tetragonal Ag1 Al2 Cu1 (P4mm)
functional: DFT-LDA
cell volume V (4 atoms): 57.78 Å³

orthorhombic Al7 Pt1 (Fmmm)
functional: r2SCAN meta-GGA
cell volume V: 491.0 Å³
number of atoms in the cell: 32

orthorhombic Ga1 In1 S3 (Cmc2<sub>1</sub>)
functional: r2SCAN+rVV10
cell volume V: 445.7 Å³
number of atoms in the cell: 20

trigonal Fe8 Hf2 Mo1 W1 (P3m1)
functional: DFT (PBEsol)
remark: doubtful
cell volume V: 149.3 Å³
number of formula units Z: 1

NaCl-type WN
functional: DFT (PBE)
cell volume V: 82.76 Å³
number of formula units Z: 4
volume per atom: 10.35 Å³

cubic Fe4 N1 (P-43m)
functional: DFT (PBEsol)
cell volume V (5 atoms): 52.46 Å³
volume per atom: 10.49 Å³

trigonal Ge1 S6 W1 Zr1 (P3m1)
functional: DFT-LDA
cell volume V: 164.8 Å³
number of formula units Z: 1
volume per atom: 18.31 Å³

tetragonal Ag1 Hg2 In1 Te4 (I-42m)
functional: HSE06+D3
cell volume V (Z = 2): 526.1 Å³
volume per atom: 32.88 Å³

cubic B1 Co2 V4 (Fd-3m)
functional: DFT (PBE)
cell volume V (Z = 16): 1323 Å³
volume per atom: 11.81 Å³

monoclinic Ge1 P1 S3 (Pc)
functional: r2SCAN+rVV10
cell volume V (20 atoms): 456.3 Å³

cubic Ac1 H2 (Fm-3m)
functional: LDA+SOC
cell volume V: 194.6 Å³
number of atoms in the cell: 12

rhombohedral Ba1 Sr1 Zn2 (R3m)
functional: SOGGA
cell volume V (hexagonal axes, 12 atoms): 417.8 Å³
volume per atom: 34.81 Å³

B2 AgLa
functional: DFT (PBEsol)
cell volume V: 52.86 Å³
number of atoms in the cell: 2

triclinic Se7 Sn1 (P-1)
functional: r2SCAN+rVV10
cell volume V (16 atoms): 436.5 Å³

orthorhombic Al2 Ga1 In1 P4 (Amm2)
functional: DFT (PBEsol)
cell volume V: 344.5 Å³
number of formula units Z: 2
volume per atom: 21.53 Å³

trigonal Be1 Hg5 S4 Te2 (P3m1)
functional: DFT (PBEsol)
cell volume V: 316.2 Å³
number of atoms in the cell: 12
volume per atom: 26.35 Å³

Fe2Mn3Pt2Ni (Amm2)
functional: DFT (PBEsol)
cell volume V (Z = 2): 195.6 Å³

Ba (Im-3m)
functional: r2SCAN meta-GGA
cell volume V: 130.3 Å³
number of atoms in the cell: 2

trigonal S9 Sn4 Te1 Zr1 (P3m1)
functional: HSE06+D3(BJ)
cell volume V (Z = 1): 335.9 Å³

orthorhombic As1 S4 Y6 (Cmcm)
functional: DFT (PBEsol)
cell volume V (44 atoms): 955.9 Å³

In3Ga2N5 (R-3m)
functional: MACE-MPA-0 (machine-learned potential)
cell volume V (hexagonal axes): 350.3 Å³
number of formula units Z: 3
volume per atom: 11.68 Å³

monoclinic Sb1 Sc1 Se1 Te2 (C2/m)
functional: r2SCAN+D3(BJ)
cell volume V (20 atoms): 600.9 Å³

Li2CdSiSe2Te2 (Fmm2)
functional: DFT (PBEsol)
cell volume V (32 atoms): 846.2 Å³

BaPdZrSe3 (P21/m)
functional: r2SCAN+rVV10
cell volume V: 292.6 Å³
number of formula units Z: 2

tetragonal Al1 Fe6 Ge1 (P4/mmm)
functional: r2SCAN meta-GGA
cell volume V: 97.04 Å³
number of atoms in the cell: 8

H2POI3 (Cm)
functional: optB86b-vdW
cell volume V: 358.5 Å³
number of formula units Z: 2

orthorhombic Bi1 O6 Ti2 (P2<sub>1</sub>2<sub>1</sub>2)
functional: r2SCAN+rVV10
cell volume V: 412.6 Å³
number of atoms in the cell: 36

monoclinic Co4 Ni1 Si10 (C2/m)
functional: r2SCAN meta-GGA
cell volume V: 376.8 Å³
number of formula units Z: 2

cubic Ag1 Zn2 Zr1 (Fm-3m)
functional: r2SCAN meta-GGA
cell volume V (16 atoms): 265.4 Å³
volume per atom: 16.59 Å³

Ba6Os2ON6 (R-3)
functional: r2SCAN meta-GGA
cell volume V (hexagonal axes): 981.0 Å³
number of atoms in the cell: 45
volume per atom: 21.80 Å³

B1 NaH
functional: MS2
cell volume V: 108.5 Å³
number of formula units Z: 4
volume per atom: 13.56 Å³

In2GaAlAs2P2 (Cm)
functional: r2SCAN meta-GGA
cell volume V: 386.8 Å³
number of atoms in the cell: 16